Calculated properties

We ran DFT-r2SCAN on K2Na3(CN2)2(N3) in C2/m and found that its V/N is 15.1 Å^3/atom. When Heusler Cu₂HfAl in Fm3̄m is calculated with DFT-PBE, the mass per unit volume is 9.19 g/cc, the energy above the convex hull of competing phases is -41 meV per atom, the cohesive energy E_c is 4.55 eV/atom and the density of states at the Fermi level is 0.31 per eV per atom. When AuCu3-type LuPt₃ is calculated with DFT-PBEsol (remark: without LO-TO splitting), the ω_max(Γ) is 171 cm^-1. When Ti2MoRu in P4/mmm is calculated with DFT-PBEsol, the heat of formation is -0.42 eV/atom. When orthorhombic Nb₅Si₂B in Ima2 is calculated with DFT-PBE, the mass per unit volume is 7.23 g/cc, the energy above the convex hull of competing phases is 6 meV per atom, the cohesive energy E_c is 6.96 eV/atom and the density of states at the Fermi level is 0.23 per eV per atom. When InAuPdCu in P3m1 (on the lattice of InAuPdSn) is calculated with DFT-PBEsol, the resistivity–mean free path product in the basal plane is 13.16 10⁻¹⁶ Ω m² and the (ρλ)_c is 13.11 10⁻¹⁶ Ω m². When 2H-germanium carbide is calculated with DFT-PBEsol, the V/N is 12.0 Å^3/atom. When CaPt in P213 is calculated with DFT-r2SCAN (remark: doubtful: the gap is so narrow that the bands may be crossed or inverted), the theoretical direct gap E_g,dir is 0.136 eV. We ran DFT-PBEsol on CsAgPo in P4/nmm and found that its mass per unit volume is 6.84 g/cc. We ran PBEsol with the coupling to phonons on ZrRhGe in P-62m and found that its electronic heat capacity coefficient γ_el is 10.93 mJ/(mol K²). We ran r2SCAN+U on perovskite KNiF3 in Pm-3m and found that its V/N is 12.9 Å^3/atom. We ran DFT-PBEsol on AlB2-type scandium diboride and found that its electron-phonon resistivity at 300 K is 7.8 μΩ cm. When it is measured, the resistivity is 55 μΩ cm. When hexagonal Ni₆Si₂B in P6̄2m is calculated with DFT-PBE, the heat of formation is -0.48 eV/atom. We ran DFT-PBEsol on orthorhombic LaYRu₄B₄ in F222 and found that its full-QHA α_V/3 at 300 K (PBEsol) is 5.1 ppm/°C and its fraction of the positive thermal expansion canceled by negative-Grüneisen modes at 300 K (PBEsol) is 2 %. When trigonal EuGeN₂ in P3m1 (biaxial ε_∥ = -2%, (0001) plane) is calculated with PET-OMat-S (machine-learned potential), the strain energy E_s is 2.602 meV per atom and the mean biaxial stress (tension positive) is -1.356 GPa. When tetragonal osmium sesquisilicide in P4̄c2 is calculated with DFT-r2SCAN, the heat of formation is -0.41 eV/atom. Experimentally, Os2Si3 (Pbcn) has a formation enthalpy of -49.5 kcal/mol (298 K).